Computed values

monoclinic Cs$_2$(HTe)(SeH) [Pm, no. 6] | r²SCAN+rVV10 | nearest neighbours (H–Se) 1.47 Å | nearest neighbours (H–Te) 1.67 Å | nearest neighbours (Cs–H) 3.38 Å
hexagonal Mg$_3$Y$_3$RhAgCu [P-6, no. 174] | PET-MAD-S 1.6 (machine-learned potential) | elastic constant C44 37.47 GPa | Poisson's ratio (Hill average) 0.323 | longitudinal speed of sound in a polycrystal 4.146 km/s | transverse speed of sound in a polycrystal 2.119 km/s | elastic Debye temperature 252.0 K
tetragonal Ba$_2$RhSbN [P4/mmm, no. 123] | r²SCAN+rVV10 | nearest neighbours (Rh–N) 1.86 Å | nearest neighbours (Ba–N) 3.01 Å | nearest neighbours (Ba–Sb) 3.54 Å
Hf2TiTe6 [C2/m], sheet, 1 layer | rVV10 | cleavage energy 0.38 J/m2
rhombohedral NaLa$_2$PaS$_6$ [R3, no. 146] | DFT-r2SCAN | r2SCAN gap without the coupling 2.38 eV
hexagonal HfNi$_6$Ge$_6$ [P6/mmm, no. 191] | MACE-MPA-0 (machine-learned potential) | formation energy -0.34 eV/atom
monoclinic La$_5$Cu$_2$Au$_5$ [C2/m, no. 12] | DFT-r2SCAN | width of hyperbolic range 0.00 eV | mean interband ε2 from 800 to 2500 nm 46
tetragonal YMnSiN [P4/nmm, no. 129] | DFT-r2SCAN | formation energy -1.05 eV/atom
orthorhombic thallium bromide | DFT-HSE06 | electronic permittivity 5.24 | refractive index 2.29 | birefringence 0.142 | reflectance below the gap 0.154 | electronic polarisability 9.14 Å³ per formula unit [expt.: TlBr (Pm-3m): electronic permittivity 5.4 (square of refractive index), refractive index 2.37]
tetragonal WPt$_3$Zn$_2$ [P4/mmm, no. 123] | DFT-HSE06 | lowest optical phonon at the zone centre (negative if imaginary) 50.85 cm⁻¹
hexagonal Rb$_3$Se$_2$S [P-62m, no. 189] | r²SCAN+rVV10 shifted to the HSE06 gap | refractive index at 589 nm (across c) 1.81 | refractive index at 589 nm (along c) 2.15
monoclinic Sr$_2$Rh$_2$Ga [C2/c, no. 15], (110) facet | r²SCAN+rVV10 | surface energy 1.05 J/m2